Simulation summary

r²SCAN gives Be2Zr (I41/amd) a density of 4.41 g/cc, a decomposition energy ΔEd (compound minus competing phases) of 65 meV atom⁻¹, a cohesion energy of 4.57 eV per atom and a N(EF) of 0.74 per eV per atom. As measured, Be2Zr (P6/mmm) has a density of 4.429 g/cm³ (X-ray density).
r2SCAN+U gives BaCo2O4 (I-4) a density of 4.67 g/cc.
DFT-LDA gives Ga2LiMg (P4/mmm) a density of 4.44 g/cc and a N(EF) of 0.29 per eV per atom.
GGA-PBE gives GdNiAs (P63/mmc) a density of 8.56 g/cc, a decomposition energy ΔEd (compound minus competing phases) of -22 meV atom⁻¹, a cohesion energy of 4.87 eV per atom and a N(EF) of 0.37 per eV per atom.
r2SCAN+rVV10 predicts that Ho2PbS4 (Pnma) has a density of 6.58 g/cc and a decomposition energy ΔEd (compound minus competing phases) of 1 meV atom⁻¹.
r²SCAN gives Zr3Zn (Pm-3m) a density of 6.88 g/cc, a decomposition energy ΔEd (compound minus competing phases) of 36 meV atom⁻¹ and a N(EF) of 0.75 per eV per atom.
r²SCAN gives CrLaN3 (C2/c) a density of 5.21 g/cc, a decomposition energy ΔEd (compound minus competing phases) of 156 meV atom⁻¹ and a cohesion energy of 5.32 eV per atom.
r²SCAN gives BaN2O3SrZr2 (P4mm) a density of 5.60 g/cc, a decomposition energy ΔEd (compound minus competing phases) of 15 meV atom⁻¹ and a cohesion energy of 6.39 eV per atom.